r2SCAN+rVV10 gives cinnabar (mercury sulfide) (absolute temperature 300 K) a heat-carrier mean free path (median) of 15 nm, a median v_g of heat-carrying phonons of 1.1 km/s and a median lifetime of heat-carrying phonons of 13 ps.

r2SCAN+U+rVV10 gives manganese(II) fluorosulfate (P-3) a conduction-band density-of-states effective mass of 0.60 m0, a N_c at 300 K of 1.2e+19 per cm³, an energy difference from the first conduction band to the next with the same spin of 0.32 eV, an effective mass (holes) of 7.2 m0, a hole DOS mass m_dh of 11 m0 and an effective DOS N_v (T = 300 K) of 8.9e+20 per cm³.

GFN1-xTB (tight binding) predicts that WMo2S5Te (P3m1) (under biaxial strain of +1% in the (0001) plane) (remark: doubtful: it relaxed to a cell whose proportions differ from the given one's by over 8%; without LO-TO splitting) has a highest Γ-point phonon frequency of 439 cm^-1.

HSE gives the (110) surface of TaW2Mo4 (I4mm) (8.9 Å film) a calculated E_g of 0.0 eV.

r²SCAN predicts that copper aluminum disulfide (P6_3/mmc) (under uniaxial strain of +2.4% in the [11-20] direction) has a lowest ω_opt(Γ) (< 0 if imaginary) of 25.92 cm^-1, a ⟨ε_∞⟩ of 6.195 and an isotropically averaged refractive index n(λ → ∞) of 2.489. In experiments on unstrained CuAlS2 (chalcopyrite, I-42d), the refractive index is 2.4.

r2SCAN+U gives CrO(PO4) (Pnma) a stiffness coefficient c11 of 48.4 GPa, a stiffness coefficient c12 of 28.6 GPa, a stiffness coefficient c13 of 10.4 GPa, a stiffness coefficient c22 of 210 GPa, a stiffness coefficient c23 of 24.8 GPa and a stiffness coefficient c33 of 53.0 GPa.

r²SCAN gives Zr2Te (Pnma) (at 300 K) a third- to second-order force ratio F_3/F_2 in percent at classical thermal displacements of 15, a percentage of the inverse lifetime of heat-carrying phonons due to four-phonon collisions of 3 and a percentage contribution of tunneling to thermal conductivity of 6.

r²SCAN gives AuSc2GaO5 (P-6m2) a mass density of 6.55 g/cm^3, an energy relative to competing phases of 16 meV/atom and a cohesive energy of 5.87 eV/atom.